Simulation summary

Crystal & Space group & Method & Result \\
\hline
Ni(NH$_{3}$)$_{2}$C$_{2}$O$_{4}$ & #15 & r2SCAN+U+rVV10 & mean Bader atomic volume of nickel 9.3 Å^3; mean Bader atomic volume of carbon 5.3 Å^3; mean Bader atomic volume of oxygen 15.8 Å^3; mean Bader atomic volume of nitrogen 16.2 Å^3; mean Bader atomic volume of hydrogen 3.6 Å^3 \\
Ni$_{5}$AuSe$_{8}$ & #216 & r²SCAN & mean Bader atomic volume of nickel 11.5 Å^3; mean Bader atomic volume of gold 24.2 Å^3; mean Bader atomic volume of selenium 22.5 Å^3 \\
BaSrAg10 & Pmmm & r²SCAN & mean Bader atomic volume of barium 27.0 Å^3; mean Bader atomic volume of strontium 20.3 Å^3; mean Bader atomic volume of silver 21.8 Å^3 \\
ordered YGe$_{0.25}$Si$_{0.75}$ & #25 & r²SCAN & mean Bader atomic volume of yttrium 16.8 Å^3; mean Bader atomic volume of germanium 27.6 Å^3; mean Bader atomic volume of silicon 27.0 Å^3 \\
Ba$_{2}$Pt$_{6}$SnSi & #12 & r²SCAN & mean Bader atomic volume of barium 25.6 Å^3; mean Bader atomic volume of platinum 23.9 Å^3; mean Bader atomic volume of tin 19.9 Å^3; mean Bader atomic volume of silicon 10.4 Å^3 \\
HfRu$_{4}$Zn$_{2}$Ge & #123 & r²SCAN & mean Bader atomic volume of hafnium 12.1 Å^3; mean Bader atomic volume of ruthenium 16.8 Å^3; mean Bader atomic volume of zinc 11.1 Å^3; mean Bader atomic volume of germanium 12.7 Å^3 \\
Sr$_{2}$AuIn$_{7}$ & #99 & r²SCAN & mean Bader atomic volume of strontium 21.9 Å^3; mean Bader atomic volume of gold 31.0 Å^3; mean Bader atomic volume of indium 28.8 Å^3 \\
Ba$_{3}$Ca$_{4}$Sn$_{4}$ & #71 & r²SCAN & mean Bader atomic volume of barium 32.8 Å^3; mean Bader atomic volume of calcium 17.4 Å^3; mean Bader atomic volume of tin 58.9 Å^3 \\
orthorhombic Rb2PrCl5 & Pnma & r2SCAN+rVV10 & mean Bader atomic volume of rubidium 26.4 Å^3; mean Bader atomic volume of praseodymium 19.2 Å^3; mean Bader atomic volume of chlorine 32.5 Å^3 \\
AgGaSiO4 & I-4 & r²SCAN & mean Bader atomic volume of silver 20.6 Å^3; mean Bader atomic volume of gallium 8.8 Å^3; mean Bader atomic volume of silicon 2.7 Å^3; mean Bader atomic volume of oxygen 16.0 Å^3 \\
LaTh$_{3}$N$_{4}$ & #65 & r²SCAN & mean Bader atomic volume of lanthanum 20.4 Å^3; mean Bader atomic volume of thorium 20.3 Å^3; mean Bader atomic volume of nitrogen 14.8 Å^3 \\
ZnSiP & #12 & r²SCAN & mean Bader atomic volume of zinc 14.5 Å^3; mean Bader atomic volume of silicon 18.0 Å^3; mean Bader atomic volume of phosphorus 24.8 Å^3 \\
RbCoTiS$_{3}$ & #11 & r²SCAN & mean Bader atomic volume of rubidium 26.5 Å^3; mean Bader atomic volume of cobalt 11.9 Å^3; mean Bader atomic volume of titanium 9.1 Å^3; mean Bader atomic volume of sulfur 26.8 Å^3 \\
MnFe$_{3}$ & #194 & r²SCAN & mean Bader atomic volume of manganese 11.5 Å^3; mean Bader atomic volume of iron 12.3 Å^3 \\
C$_{20}$H$_{10}$F$_{8}$N$_{2}$ & #4 & r2SCAN+rVV10 & mean Bader atomic volume of carbon 9.0 Å^3; mean Bader atomic volume of hydrogen 5.6 Å^3; mean Bader atomic volume of nitrogen 14.9 Å^3; mean Bader atomic volume of fluorine 15.1 Å^3 \\
Na$_{4}$Ca$_{2}$SiAs$_{4}$ & #9 & r2SCAN+rVV10 & mean Bader atomic volume of sodium 10.7 Å^3; mean Bader atomic volume of calcium 14.8 Å^3; mean Bader atomic volume of silicon 13.3 Å^3; mean Bader atomic volume of arsenic 45.0 Å^3 \\